r²SCAN gives Pb₃SnTe₂Se₂ (C2/m) a unit cell volume of 503.8 Å³, a number of formula units Z of 2 and a volume per atom of 31.49 Å³.
GGA-PBEsol gives AgSn₂Sb (P4/mmm) a cell volume V of 101.9 Å³ and a number of formula units Z of 1.